Calculated properties

With r2SCAN + SOC, we obtain for electrons in Li5NbO5 (C2/m) a thermopower at 900 K for a doping level of 1e+18 cm⁻³ of -789 μV/K, a thermopower at 900 K for a doping level of 1e+19 cm⁻³ of -591 μV/K, a thermopower at 900 K for a doping level of 1e+20 cm⁻³ of -393 μV/K and a thermopower at 900 K for a doping level of 1e+21 cm⁻³ of -204 μV/K.